Calculated properties

Task: estimate the PBEsol result for radium sulfide (RaS2) (C2/c, No. 15) (-1.6% isotropic strain within the (001) plane).
Answer: energy relative to the unstrained cell 2.338 meV/atom and mean in-plane stress, positive in tension -0.788 GPa